Computed values

Within r²SCAN, Cl1 O4 Rb1 S1 Zn1 (P2₁/c) is found to have a volume of the unit cell of 585.0 Å³, a number of formula units Z of 4 and a volume per atom of 18.28 Å³. Mo2 S1 Se3 (P6̄m2) was studied in GFN1-xTB (tight binding) (remark: doubtful: it relaxed to a cell whose proportions differ from the given one's by over 8%), where its unit cell volume equals 235.6 Å³ and its number of atoms in the cell equals 12. Within PBEsol, Al4 As1 Sb3 (P4̄m2) is found to have a unit-cell volume of 221.1 Å³, a number of atoms in the cell of 8 and a volume per atom of 27.63 Å³. Within r²SCAN, Cd(OH)F (P212121) is found to have a cell volume V of 183.4 Å³ and a number of atoms in the cell of 16.